Computed values

Formula  Symmetry  Functional  Result
Pt$_3$Ni$_3$Ge$_2$Si  Pm, no. 6  RPBE  conventional cell volume (Z = 1) 127.5 Å³; volume per atom 14.16 Å³
NiAgIn2  Imm2  r²SCAN  cell volume (8 atoms) 150.7 Å³